Simulation summary

Task: estimate the r2SCAN result for MnRu5Si4 (No. 123).
Answer: volume of the unit cell 126.0 Å³ and number of formula units Z 1

Task: estimate the PBEsol result for SbI3 (No. 173).
Answer: volume of the unit cell (Z = 2) 316.3 Å³ and volume per atom 39.53 Å³

Q: What does SevenNet-0 (machine-learned potential) give for GeC7 (No. 215)?
A: The unit cell volume (8 atoms) is 54.04 Å³.

Q: What does SevenNet-l3i5 (machine-learned potential) give for C11b Cr2Al (I4/mmm)?
A: The volume of the conventional unit cell is 75.64 Å³, the number of formula units Z is 2 and the volume per atom is 12.61 Å³.

Task: estimate the r2SCAN result for CaTi2S4 (No. 12).
Answer: cell volume V (14 atoms) 287.0 Å³

Task: estimate the PBEsol result for karrooite (MgTi2O5).
Answer: conventional cell volume 361.9 Å³ and number of formula units Z 4

Q: What does PBE give for TaTi2CN2 (No. 156)?
A: The unit cell volume (6 atoms) is 63.30 Å³.

Task: estimate the LDA result for PbSrSTe (No. 160).
Answer: cell volume V (hexagonal axes) 358.2 Å³ and number of formula units Z 3

Q: What does r2SCAN give for NiIr5 (No. 59)?
A: The unit cell volume (Z = 2) is 164.3 Å³.

Task: estimate the r2SCAN result for Ni5IrGe2 (Pbam).
Answer: cell volume (Z = 2) 186.9 Å³

Q: What does SCAN+rVV10 give for TlSnSbBr6 (No. 149)?
A: The conventional cell volume (Z = 1) is 329.8 Å³.

Task: estimate the r²SCAN+U result for NiF3 (No. 14).
Answer: conventional cell volume (16 atoms) 176.5 Å³ and volume per atom 11.03 Å³